{"compound": "AlCo5Li2O8", "space_group": "Immm", "method": "r2SCAN+U", "unit cell volume (32 atoms) [Å³]": 293.1}
{"compound": "Au3GeSr2", "space_group": "R-3m", "method": "SCAN+rVV10", "conventional cell volume (hexagonal axes, 18 atoms) [Å³]": 391.2}
{"compound": "LiNi4Sc", "space_group": "F-43m", "method": "SevenNet-l3i5 (machine-learned potential)", "conventional cell volume [Å³]": 308.9, "number of atoms in the cell": 24}
{"compound": "CdMg2N2", "space_group": "P-3m1", "method": "DFT (PBEsol)", "conventional cell volume [Å³]": 63.02, "number of formula units Z": 1}